Calculated properties

Q: What does AMSET (on r²SCAN's bands) give for ZnCu₂SiSe₂S₂ [C2]?
A: The photodiode electron mobility μn is 386.1 cm²/Vs and the μh (photodiode) is 37.8 cm²/Vs.

Q: What does r²SCAN give for Rh₂SrSi [P6₃/mmc]?
A: The mean Sr Bader volume is 17.0 Å3, the mean Rh Bader volume is 20.7 Å3 and the mean Si Bader volume is 12.8 Å3.